DFT results

Task: estimate the PBEsol result for PdAuSn [I4mm].
Answer: cell volume 106.7 Å³, number of formula units Z 2 and volume per atom 17.79 Å³

Q: What does PBEsol give for TaCo4Ge6 [I-42m]?
A: The cell volume (22 atoms) is 315.2 Å³.

Q: What does MACE-MPA-0 (machine-learned potential) give for Fe₆SnGe [P4/mmm]?
A: The cell volume is 104.1 Å³ and the number of formula units Z is 1.

Q: What does r²SCAN give for β-Ti₃Au?
A: The cell volume is 131.8 Å³ and the number of atoms in the cell is 8.

Task: estimate the r²SCAN result for Nb₂CoNi₃Si₄ [C222].
Answer: cell volume (20 atoms) 255.0 Å³ and volume per atom 12.75 Å³

Task: estimate the r²SCAN result for matlockite-type SrIF.
Answer: cell volume 166.5 Å³ and number of formula units Z 2

Q: What does r²SCAN give for NbC [P-6m2]?
A: The cell volume (Z = 1) is 23.19 Å³.

Q: What does PBEsol give for AuAl [R-3m]?
A: The cell volume (hexagonal axes) is 99.20 Å³ and the number of atoms in the cell is 6.

Task: estimate the LAK result for PbHfO3 [Pbam].
Answer: cell volume 579.6 Å³, number of formula units Z 8 and volume per atom 14.49 Å³

Task: estimate the PBEsol result for CdZn₅Se₆ [R3].
Answer: cell volume (hexagonal axes) 836.2 Å³ and number of formula units Z 3

Q: What does r2SCAN+D4 give for NH₄SF₃ [P1]?
A: The cell volume (Z = 1) is 96.84 Å³.

Task: estimate the PBEsol result for MnAl₂ [I4/mmm].
Answer: cell volume 78.12 Å³ and number of formula units Z 2

Q: What does r²SCAN give for RhGa3 [P42/mnm]?
A: The cell volume (16 atoms) is 276.5 Å³ and the volume per atom is 17.28 Å³.

Task: estimate the LDA result for β-PbO₂ [P4₂/mnm].
Answer: cell volume 82.93 Å³ and number of formula units Z 2

Q: What does EAM (force field) give for Ag4Al3 [R3m]?
A: The cell volume (hexagonal axes) is 351.9 Å³, the number of atoms in the cell is 21 and the volume per atom is 16.76 Å³.

Q: What does WC give for NbNi₂Si₂ [I4/mmm]?
A: The cell volume is 128.0 Å³ and the number of formula units Z is 2.

Q: What does r2SCAN+rVV10 give for Zn₂GaGeSiAs₅ [C222₁]?
A: The cell volume (40 atoms) is 875.6 Å³.

Q: What does PET-OMat-S (machine-learned potential) give for LaMn2Ir2As12 [C2/m]?
A: The cell volume (34 atoms) is 619.3 Å³.

Task: estimate the r²SCAN result for Y2Sc3AgSe8 [R3m].
Answer: cell volume (hexagonal axes) 1131 Å³ and number of atoms in the cell 42

Task: estimate the r²SCAN result for tetragonal U₃Si.
Answer: cell volume (Z = 4) 302.9 Å³ and volume per atom 18.93 Å³

Task: estimate the PET-MAD-S 1.6 (machine-learned potential) result for Ag₆ZnIn [P4/mmm].
Answer: cell volume 140.2 Å³ and number of atoms in the cell 8

Task: estimate the r²SCAN result for Sr₄LiHgPd₈Sb₆ [I-42m].
Answer: cell volume (40 atoms) 912.2 Å³

Q: What does r²SCAN give for Mg3ZnSe3Te [Cm]?
A: The cell volume is 432.8 Å³ and the number of atoms in the cell is 16.

Q: What does r2SCAN+U give for double perovskite La₂MgZrO₆?
A: The cell volume (20 atoms) is 265.2 Å³.